compound & symmetry & theory & unit cell volume (16 atoms) [Å³] & volume per atom [Å³] \\
\hline
caesium tribromide (CsBr$_3$) & Pnma & PET-OMat-S+D3(BJ) (machine-learned potential) & 631.7 & 39.48 \\